DFT results

RbNaCa2AsSb (space group No. 99) by PET-OMAD-S (machine-learned potential) -> formation energy -0.76 eV/atom
amorphous Y0.4O0.6, C interstitial defect (C_i) by HSE06 (remark: this method missed its lab check; a learned potential made the glass) -> standard deviation over sites of the vertical level above valence band (charge +3 to +4) 0.63 eV, standard deviation over sites of the vertical level above valence band (charge +3 to +2) 0.92 eV, standard deviation over sites of the vertical level above valence band (charge +2 to +1) 0.29 eV, standard deviation over sites of the vertical level above valence band (charge +1 to +2) 0.46 eV, standard deviation over sites of the vertical level above valence band (charge 0 to +1) 0.32 eV, standard deviation over sites of the vertical level above valence band (charge 0 to -1) 0.33 eV
Cu2HgSiSe4 (110) surface (space group No. 31), outermost layer HgSe, subsurface CuSe, from the bulk band edges by r2SCAN -> surface ionization energy 4.79 eV
Ba3LaC4 (space group No. 139) by MACE-MPA-0 (machine-learned potential) (remark: doubtful: it relaxed to a cell whose proportions differ from the given one's by over 8%) -> lowest optical phonon at the zone centre (negative if imaginary) -46.54 cm⁻¹
RbCmSiS4 (space group No. 62) by r2SCAN+rVV10 -> electrons per atom (filled shells, Rb 4p) 6.0, band centre from the valence band top (filled shells, Rb 4p) -9.99 eV, electrons per atom (filled shells, Cm 6d) 1.8, electrons per atom (filled shells, Cm 5f) 7.1, band centre from the valence band top (filled shells, Cm 5f) -2.22 eV, electrons per atom (filled shells, Si 3p) 2.2
V3ZnC (space group No. 63) by r2SCAN -> states at the Fermi level 0.63 per eV per atom
Ga3AlN4 (space group No. 6), native N interstitial (N_i) by r2SCAN with HSE06 band edges (remark: further charges may be stable) -> transition level above valence band (0/-1) 2.38 eV, transition level below conduction band (0/-1) 1.34 eV
maldonite (Au2Bi), (331) slab by r2SCAN+D4 -> surface energy 0.94 J/m2
La3RhIr2Sn3 (space group No. 189), tin-119 Mössbauer spectra by r2SCAN -> isomer shift against CaSnO3 or SnO2 (Sn) 1.80 mm/s, quadrupole splitting (Sn) 0.89 mm/s, field gradient Vzz (Sn) -10.5 ×10²¹ V/m², field gradient's asymmetry (Sn) 0.41
Pt (space group Fm-3m), at 300 K by r2SCAN (remark: metallic, and in good metals electrons carry most of the heat; the lattice part leaves out scattering by electrons, so may be too high) -> electronic thermal conductivity by Wiedemann Franz at 300 K 79 W/(m K), lattice thermal conductivity 9.5 W/(m K), isotopically pure lattice thermal conductivity 9.5 W/(m K), lattice thermal conductivity in 100 nm grains 7.6 W/(m K), lattice thermal diffusivity 3.6 mm²/s, isochoric heat capacity 2.63 MJ/(m³ K), heat capacity weighted anharmonic linewidth percent of frequency 2.0; vs measured: thermal conductivity 71.1 W/(m K)
TiFeNi14 (space group No. 123) by r2SCAN -> net magnetic moment 0.70 μB/atom
Ca2AuO3 (space group No. 12) by r2SCAN -> formation energy -2.17 eV/atom
Mg2Cd2Te3Se (space group No. 5) by r2SCAN+rVV10 and r2SCAN (remark: signs depend on the cell's orientation) -> piezoelectric stress coefficient (e34) 0.13 C/m², piezoelectric stress coefficient (e36) 0.09 C/m²
SrAl2Se4 (space group No. 66) by r2SCAN+rVV10 -> net magnetic moment 0.00 μB/atom
CaYIrAg (space group No. 99) by r2SCAN -> absorption of a small sphere in water (400 to 700 nm) 30 μm²/μm³, absorption of a small sphere in water (700 to 1350 nm) 6.1 μm²/μm³
CeRu3Si2 (space group P6/mmm) by r2SCAN -> unscreened plasma energy of free electrons 3.51 eV, least unscreened plasma energy over polarisations 1.94 eV, lowest plasmon 17.28 eV, sunlight absorbed by an opaque piece 41 %, daylight through a 10 nm film 25 %, width of hyperbolic range 0.00 eV
FeCo2 (space group C2/m), (001) surface, 15.8 Å film by HISS -> density of states within about 0.2 eV of the Fermi level 0.222 states/eV per atom, spin polarisation near the Fermi level -1.15 %, largest spin moment on one atom 3.246 μB
SrTi3O4 (space group No. 4) by r2SCAN+U -> net magnetic moment 0.00 μB/atom
ZrRuRhAl (space group No. 216) by r2SCAN -> formation energy -0.96 eV/atom
a-La0.7B0.3O1.5–Si interface by dielectric-dependent PBE0 (remark: a learned potential made the glass; this method failed its lab check) -> computed insulator gap 6.002 eV
Sr2InF7 (space group P21/c) by r2SCAN -> isochoric specific heat at 298 K 0.519 J/(g K)
FeGaRuO6 (space group No. 163) by r2SCAN+U -> magnetisation 0.38 T, spin polarisation at Fermi level -100 %
B3N2P (space group I-4m2), at 3 GPa by DSH -> computed smallest direct gap 2.708 eV
LaCe2CuN4 (space group No. 63) by r2SCAN with spin–orbit coupling -> r2SCAN gap with the coupling 1.20 eV